CuF6Li4 (No. 12)
functional: DFT (r2SCAN)
formation energy: -2.8 eV per atom

PdRhO2 (P63/mmc)
functional: DFT (r2SCAN)
phonon-limited resistivity at 300 K along the best direction in r2SCAN: 9.83 μΩ cm
ratio of the highest to the lowest resistivity by direction in r2SCAN: 120.69
phonon-limited resistivity at 77 K by Ziman's formula in r2SCAN: 2.80 μΩ cm
rise of the phonon-limited resistivity with temperature at 300 K in r2SCAN: 0.36 % per K
Drude lifetime of the electrons at 300 K in r2SCAN: 29.9 fs
plasma energy in r2SCAN: 3.34 eV

CuF2O2P (No. 12)
functional: hybrid DFT (HSE06)
theoretical least direct gap: 3.52 eV

C2TiW (No. 160)
functional: DFT (r2SCAN)
density: 10.43 g/cm³
energy above competing phases: 9 meV/atom
cohesive energy: 7.57 eV/atom
states at Fermi level: 0.09 per eV per atom

Bi5Sm3Zr (No. 193)
functional: DFT (PBEsol)
energy to lift an f electron into the empty bands, in the Hubbard-I limit: 6.2 eV

antifluorite dilithium selenide, (001) in-plane biaxial strain of +1.5%, no out-of-plane cell relaxation
functional: DFT-LDA
mean electron effective mass: 0.37 electron masses

CdPbSSe (No. 160), (10-10) in-plane biaxial strain of +1%
functional: DFT (PBEsol)
theoretical smallest direct gap: 0.859 eV

Cs2F6LuNa (No. 225)
functional: DFT (r2SCAN)
theoretical band gap: 7.0 eV

FeO5RbTc (No. 12)
functional: r²SCAN+U
net magnetic moment: 0.5 μB per atom

Heusler GeLiPd2 (No. 225), uniaxial strain ε = -3% along [001]
functional: PET-MAD-S 1.6 (machine-learned potential)
energy relative to the unstrained cell: -0.121 meV/atom
uniaxial stress, positive in tension: -0.075 GPa

Fe4VO8 (C2/m)
functional: r²SCAN+U
density: 4.67 g/cm³
energy above competing phases: 97 meV/atom

Fe2Se2Tl (No. 63)
functional: DFT (r2SCAN)
remark: the magnetic order is undecided
largest atomic moment: 3.04 μB
magnetisation: 0.00 T